Calculated properties

We ran r²SCAN+rVV10 on orthorhombic SrZrO3(001)/cubic NiAl(110) (remark: this method missed its lab check) and found that its zero-frequency relative permittivity of the film's bulk crystal in the out-of-plane direction is 31.2 and its bulk electronic dielectric constant of the film material normal to the interface is 4.29.
When Hf2CoCu [#225] is calculated with r2SCAN, the local magnetic moment on Hf is -0.23 μB, the local magnetic moment on Co is 1.50 μB and the local magnetic moment on Cu is -0.07 μB.